Simulation summary

Li2 O13 Ti6 [C2/m], Er(Li) defect by r2SCAN with HSE06 band edges (remark: further charges may be stable) → 0–0 transition energy for hole capture starting from charge state +1 3.94 eV, structural relaxation energy after a defect of charge +1 captures a hole 0.75 eV, mean phonon energy ħω for hole capture at q = +1 83 meV, lower bound to the Huang-Rhys S factor for hole capture at a centre in charge state +1 9.1, classical hole capture barrier (q = +1) 3.40 eV, free-to-bound emission peak (radiative hole capture, initial q = +1) 3.19 eV
Br3 La3 N2 [Cmcm] by r2SCAN+rVV10 → energy offset between the first and second valence bands 0.00 eV
CuCoSnS4 [Imma], holes by r2SCAN + spin-orbit coupling (remark: The undoped crystal's own electrons and holes change the coefficient by 10 μV/K or more up to 10¹⁹ per cm³ at 600 K and up to 10²⁰ at 900 K, and the second set's often at heavier doping and lower temperature too. Those values, of which some even have their sign reversed, hang on the gap, and on giving electrons and holes the same relaxation time. r2SCAN usually makes a gap too narrow) → maximum S²σ/τ at 300 K 18 ×10¹⁰ W/(m K² s), maximum S²σ/τ at 600 K 45 ×10¹⁰ W/(m K² s), maximum S²σ/τ at 900 K 59 ×10¹⁰ W/(m K² s)
pyrite-type SiAs2(100) surface [Pa-3], outermost layer As, subsurface Si by r2SCAN → mean of the two principal surface stresses (tension positive) 1.5 N/m
2H-WSe2 [P63/mmc], interstitial As by HSE06 → relaxation energy for electron capture in charge state 0 0.03 eV, PL peak position for radiative electron capture by the 0 charge state 0.99 eV, FWHM at 300 K of the luminescence from electron capture by a centre of charge 0 0.09 eV
Mg3(PO4)2-III by r2SCAN → energy offset between the first and second valence bands 0.00 eV
Ni4 O24 Ta7 V1 [P1] by r2SCAN+U → net magnetic moment μ 0.00 μ_B/atom
Ho5 Ir2 [C2/c] by r2SCAN (remark: metallic, and in good metals electrons carry most of the heat) → ratio of bulk to shear moduli (K/G) 2.98, longitudinal sound velocity 3.11 km s⁻¹, S-wave velocity VS 1.50 km s⁻¹, average speed of sound 1.69 km s⁻¹, Debye temperature θD 171 K, theoretical minimum κL 0.39 W m⁻¹ K⁻¹
KAuS [Cmcm], holes by r2SCAN + spin-orbit coupling → Seebeck coefficient at 300 K and a carrier concentration of 1e+18 cm⁻³ 536 μV K⁻¹, Seebeck coefficient at 300 K and a carrier concentration of 1e+19 cm⁻³ 342 μV K⁻¹, Seebeck coefficient at 300 K and a carrier concentration of 1e+20 cm⁻³ 178 μV K⁻¹, Seebeck coefficient at 300 K and a carrier concentration of 1e+21 cm⁻³ 86 μV K⁻¹
Ca1 Na2 O4 Zr1 [P2/m] by r2SCAN → shortest Zr–O bond length 2.08 Å, shortest Ca–O bond length 2.31 Å, shortest Na–O bond length 2.40 Å
C4H14Li2O12P4 [C2/c] by HSE06 → calculated min. direct gap 7.52 eV, calculated Eg (with SOC) 7.52 eV
Mg1 O8 P2 Sn1 [C2/m], -0.5% (010) biaxial strain by HSE06 → calculated E_gap 4.94 eV
O12 V1 W4 [Fmmm] by r2SCAN+U → unscreened plasma frequency 2.35 eV, root mean square (RMS) electron velocity on the Fermi surface 6.14 ×10⁵ m/s, resistivity–mean free path product (ρλ) 54.8 ×10⁻¹⁶ Ω m², minimum plasma frequency 0.39 eV, Drude plasma energy (maximum over directions) 4.04 eV, ρ0λ along the best axis 18.7 ×10⁻¹⁶ Ω m²
I3 Nb1 O1 [C2], at 300 kelvin by r2SCAN+rVV10 → median vg (heat carriers, highest-κ direction) 3.0 km s⁻¹, median relaxation time of heat-carrying phonons along the highest-κ direction 4.3 ps
Mg2 Mn1 O6 Ta1 [P21/m] by r2SCAN+U shifted to the HSE06 gap → RI (long-wavelength limit) 2.09, electronic dielectric constant 4.37, 589 nm refractive index 2.17, optical anisotropy Δn in the long-wavelength limit 0.084, Δn at 589 nm 0.131, direct absorption onset at α = 1 μm⁻¹ 2.82 eV
hexagonal-diamond Ge [P63/mmc], interstitial Li, in the growth that favours it most by r2SCAN with HSE06 band edges → defect formation energy ΔHD,q (q = +1, EF = EV) 0.44 eV, defect formation energy ΔHD,q (q = 0, EF = EV) 0.82 eV
ordered BeTe0.5Se0.5 [I-42d] by r2SCAN → low-frequency dielectric constant 8.0
barylite-2O BaBe2Si2O7 by r2SCAN → G 65.9 GPa, modulus of elasticity in tension 160 GPa, Poisson's ratio 0.21, theoretical density 4.01 g/cm3, bulk modulus of elasticity 92.6 GPa, universal anisotropy index A^U 0.11 [measured: BaBe2Si2O7 (barylite, Pna21): density 3.99 g/cm³ (calculated from X-ray cell)]
Al2 B3 N3 P2 [R3m] by HISS → average volume per atom 10.0 A^3/atom
C20H15OPS2 [P-1] by r2SCAN+rVV10 → effective electron mass at 17° to the [110] direction 2.4 m_0, electron effective mass along [1−10] 4.1 m_0
Cu1 P2 [P21/c] by GW (G0W0 from r2SCAN) → spectral weight of the quasiparticle peak at the VBM 0.74, quasiparticle weight at the conduction band minimum 0.76
Cu2 Ni1 O4 [C2/m] by HSE06 → max abs(m) in Ni atomic spheres 1.67 μB
Cu1 Ga1 S4 Zn2 [I-42m] by r2SCAN → largest linear electro-optic coefficient 1.72 pm/V, maximum electro-optic figure of merit n³r 27.1 pm/V, max. EO figure of merit n³r/εr (εr parallel to the field) 3.01 pm/V
C18H20N2Se2 [P-1] by r2SCAN+rVV10 → C11 17.4 GPa, C12 7.8 GPa, C13 13.4 GPa, C22 20.6 GPa, C23 7.6 GPa, C33 22.7 GPa